[r²SCAN] Ba5Si2As (space group I4/mcm): elastic stiffness constant C11 = 59.6 GPa, elastic stiffness constant C12 = 16.5 GPa, elastic stiffness constant C13 = 18.8 GPa, elastic stiffness constant C33 = 38.5 GPa, elastic stiffness constant C44 = 15.8 GPa, elastic stiffness constant C66 = 20.4 GPa